{"compound": "hexagonal Na₂LiAsO₄", "space_group": "P6̄m2, no. 187", "method": "PBE", "cell volume (Z = 1) [Å³]": 97.11}
{"compound": "TaNbP2", "space_group": "Pm", "method": "r²SCAN", "volume of the conventional unit cell [Å³]": 215.2, "number of formula units Z": 3}
{"compound": "tetragonal Sr₁₆RuV₇O₃₂", "space_group": "P4/mmm, no. 123", "method": "r²SCAN+U", "conventional cell volume (56 atoms) [Å³]": 742.0}
{"compound": "C10Cl8", "space_group": "P21/c", "method": "vdW-DF3-opt2", "unit cell volume [Å³]": 629.1, "number of atoms in the cell": 36}
{"compound": "CoCu", "space_group": "Amm2", "method": "MEAM (force field)", "cell volume V (Z = 6) [Å³]": 138.5}
{"compound": "hexagonal CdMoN₂", "space_group": "P6₃mc, no. 186", "method": "SCAN", "volume of the conventional unit cell [Å³]": 95.58, "number of atoms in the cell": 8}
{"compound": "rhombohedral SbAsP₆", "space_group": "R3, no. 146", "method": "r²SCAN", "unit cell volume (hexagonal axes, 24 atoms) [Å³]": 529.3}
{"compound": "hexagonal SrSe", "space_group": "P6₃/mmc, no. 194", "method": "vdW-DF-cx", "volume of the conventional unit cell [Å³]": 123.1, "number of atoms in the cell": 4}
{"compound": "tetragonal Ba₈As₄OH₂", "space_group": "I4/mmm, no. 139", "method": "PBEsol", "remark": "doubtful", "unit cell volume [Å³]": 891.5, "number of formula units Z": 2}
{"compound": "tetragonal CuZnS₂", "space_group": "P4̄m2, no. 115", "method": "r²SCAN", "cell volume [Å³]": 73.56, "number of formula units Z": 1}
{"compound": "orthorhombic La₂S₂Te", "space_group": "Immm, no. 71", "method": "MACE-MPA-0 (machine-learned potential)", "unit-cell volume [Å³]": 362.9, "number of atoms in the cell": 10}
{"compound": "orthorhombic InAlPBi", "space_group": "Pmm2, no. 25", "method": "PBE", "volume of the unit cell [Å³]": 116.9, "number of formula units Z": 1}
{"compound": "tetragonal YScS", "space_group": "P4/nmm, no. 129", "method": "r²SCAN", "cell volume V [Å³]": 120.5, "number of formula units Z": 2}
{"compound": "monoclinic SmVO₄", "space_group": "P2₁/c, no. 14", "method": "r²SCAN+U", "cell volume [Å³]": 310.8, "number of atoms in the cell": 24}
{"compound": "cubic AgI", "space_group": "F4̄3m, no. 216", "method": "PBE", "unit-cell volume [Å³]": 293.2, "number of atoms in the cell": 8, "volume per atom [Å³]": 36.64}
{"compound": "trigonal Sn₃Zn₃Se₅Te", "space_group": "P3m1, no. 156", "method": "PBEsol", "cell volume V [Å³]": 273.2, "number of atoms in the cell": 12}